Within r2SCAN+U, BiCrO3 in C2/c is found to have an elastic tensor component C46 of 9.2 GPa. Ca2RhTiO6 in P21/c (absolute temperature 600 K) was studied in DFT-r2SCAN, where its κ_lat equals 3.4 W/m·K, its κL (isotopically pure) equals 3.4 W/m·K, its lattice thermal conductivity κL for 100 nm grains equals 2.9 W/m·K, its phonon thermal diffusivity equals 0.97 mm²/s, its ρc_v equals 3.47 MJ/(m³ K) and its heat-capacity-weighted anharmonic linewidth-to-frequency ratio in percent equals 5.8. Within r2SCAN+rVV10 with HSE06 band edges, As replacing Ge in GeSb4S7 in P21/m (at the allowed chemical potentials that minimize its formation energy) is found to have an energy of defect formation with the Fermi level at the gap centre of 0.41 eV. LiGdHfO4 in Pnma was studied in DFT-r2SCAN, where its formation energy per atom equals -3.45 eV atom⁻¹. Within r2SCAN+rVV10, C16H14CdN4O2Se2 in P21/c is found to have a shortest C–H distance of 1.08 Å, a shortest C–N distance of 1.17 Å, a shortest C–O distance of 1.22 Å, a NN C–C separation of 1.38 Å, a shortest C–Se distance of 1.79 Å and a shortest Cd–N distance of 2.32 Å. Mo2Ni3Si in P63/mmc was studied in DFT-r2SCAN, where its product of resistivity and electron mean free path along the least favourable axis equals 22.3 ×10⁻¹⁶ Ω m². Within DFT-r2SCAN, N replacing O neighboring Hf replacing Al in theta-Al2O3 (remark: the host may rearrange around Hf_Al–N_O(+3)) is found to have a binding energy of the complex (Hf_Al^• + N_O^•• -> (Hf_Al–N_O)^•••, > 0 is attractive) of -1.16 eV. CsLiHgF4 in P21/m was studied in DFT-r2SCAN, where its hole mass 3° off the c-axis equals 10 mₑ, its hole effective mass along b equals 18 mₑ and its hole effective mass at 3° from the normal to the bc plane equals 48 mₑ. a Hf2Au(101) slab in I4/mmm (Hf-terminated, with Hf beneath) was studied in DFT-r2SCAN, where its work function equals 3.56 eV. Within DFT-r2SCAN, Ba2AlSn3 in Cm is found to have a real part ε1 of the complex permittivity for 633 nm light of 9.6 and an ε″(633 nm) of 17. Within r2SCAN+U+rVV10, AgMn5I12 in C2/m is found to have an occupation n_4d per Ag atom of 9.8, an occupied Ag 4d band center relative to the Fermi level of -3.38 eV, an occupation n_3d per Mn atom of 5.2, an occupied Mn 3d band center relative to the Fermi level of -4.05 eV, an occupation n_5p per I atom of 5.5 and an occupied I 5p band center relative to the Fermi level of -2.13 eV. Fe2Ni5Ga in Cmmm was studied in DFT-r2SCAN, where its maximum local magnetic moment equals 3.11 μB, its magnetization equals 1.21 T, its unsigned degree of spin polarisation at EF equals 52 % and its energetic preference for ferromagnetism over the lowest-lying alternative ordering equals 46 meV per magnetic atom. InGa4 in Fmmm was studied in DFT-r2SCAN, where its product of resistivity and electron mean free path along the least favourable axis equals 7.64 ×10⁻¹⁶ Ω m². Rb3Y2US6 in C2/m was studied in r2SCAN+rVV10 shifted to the HSE06 gap, where its calculated absorption onset relative to the band gap equals 0.05 eV, its optical absorption edge at 10 μm⁻¹ (direct transitions only) equals 1.53 eV, its α_dir(589 nm) equals 2.3 per μm and its ideal PCE at 0.5 μm absorber thickness (direct transitions only) equals 27.9 %. B5PAsSb3 in R3m was studied in DFT-r2SCAN, where its lowest optical phonon frequency at Γ (imaginary shown as negative) equals 72.59 cm^-1. CaLa2B10O19 in C2 was studied in DFT-r2SCAN, where its E above hull equals 0.0 meV atom⁻¹, its atomization energy per atom equals 6.86 eV atom⁻¹ and its mass per unit volume equals 3.66 g/cm^3. Experimentally, CaLa2B10O19 (C2) has a density of 3.665 g/cm³ (single crystal, calculated from X-ray cell). La6Sn2BiTe3 in C2/m was studied in r2SCAN+rVV10, where its density of electronic states at εF equals 0.25 per eV per atom. Pd2HfSb in P4/mmm was studied in DFT-r2SCAN, where its occupation n_4d per Pd atom equals 9.3, its occupied Pd 4d band center relative to the Fermi level equals -3.74 eV, its occupation n_5d per Hf atom equals 2.8, its occupied Hf 5d band center relative to the Fermi level equals -3.22 eV, its occupation n_5s per Sb atom equals 1.7 and its occupied Sb 5s band center relative to the Fermi level equals -9.54 eV. cubic yttrium dihydride (111) on top of cubic cadmium telluride (111)B, lattice match 2 was studied in r2SCAN+rVV10 with HSE06 band edges (remark: this method failed a lab check: a barrier's change between two metals on one substrate), where its barrier height ΦBn equals 0.403 eV and its barrier height ΦBp equals 0.888 eV. Within DFT-r2SCAN, a MgGa2SiP4(110) slab in I-42m is found to have a surface energy γ of 0.90 J m⁻². Within r2SCAN with HSE06 band edges, Ca replacing Tb in TbPO4 in I41/amd (at the allowed chemical potentials that minimize its formation energy) (remark: further charges may be stable) is found to have an energy of defect formation with the Fermi level at the gap centre of -1.10 eV. K2PbCu(NO2)6 in Fmmm was studied in DFT-r2SCAN, where its electron effective mass m* equals 1.40 mₑ. TaW4 in R-3m ((11-20) biaxial strain, ε = +1%) was studied in DFT-HSE06, where its lowest optical phonon frequency at Γ (imaginary shown as negative) equals 165.8 cm^-1. Au2ZnGe in Fm-3m was studied in rev-vdW-DF2, where its lowest optical phonon frequency at Γ (imaginary shown as negative) equals 65.33 cm^-1.